DFT results

Calculations on β-SnTe with PBEsol yield a conventional cell volume (8 atoms) of 246.2 Å³.

Calculations on NiVO$_3$ (No. 2) with r2SCAN+U yield a unit-cell volume (10 atoms) of 98.20 Å³ and a volume per atom of 9.820 Å³.